Q: What does DFT-r2SCAN give for V₃SiC (Cmcm)?
A: The unit cell volume (Z = 4) is 229.0 Å³.

Q: What does DFT (LDA) give for rock-salt CdTe (Fm-3m)?
A: The unit-cell volume (Z = 4) is 213.1 Å³.

Q: What does DFT-PBEsol give for Sr₃Zn₆Ga₃PbGe₂ (Fmm2)?
A: The cell volume V is 1234 Å³ and the number of formula units Z is 4.

Task: estimate the DFT-HSE06 result for Au2HgSiS3Se (Cm).
Answer: conventional cell volume 402.2 Å³, number of formula units Z 2 and volume per atom 25.14 Å³

Task: estimate the DFT-r2SCAN result for Sc₂Fe₃Si (P6₃/mmc).
Answer: unit-cell volume (12 atoms) 173.9 Å³

Task: estimate the r²SCAN+rVV10 result for Mg₂SeS (P4/mmm).
Answer: cell volume 75.60 Å³, number of atoms in the cell 4 and volume per atom 18.90 Å³

Task: estimate the r²SCAN+D4 result for Cu₂O(SO₄) (C2/m).
Answer: cell volume (Z = 4) 375.4 Å³ and volume per atom 11.73 Å³

Task: estimate the PBE+U result for Eu₂Pt₆NiIn₁₆ (Cmmm).
Answer: cell volume V (50 atoms) 1135 Å³

Q: What does DFT-HSE06 give for Ba₄MgTe₅ (R-3m)?
A: The volume of the conventional unit cell (hexagonal axes, Z = 3) is 1192 Å³.

Task: estimate the DFT-PBEsol result for CuCNSe (P63mc).
Answer: unit cell volume (Z = 2) 153.8 Å³ and volume per atom 19.22 Å³

Q: What does DFT-PBE give for ZrO₂ (P4₂/nmc)?
A: The unit-cell volume is 68.66 Å³ and the number of formula units Z is 2.

Task: estimate the DFT-r2SCAN result for MgZnGa (P-6m2).
Answer: conventional cell volume (Z = 1) 52.32 Å³ and volume per atom 17.44 Å³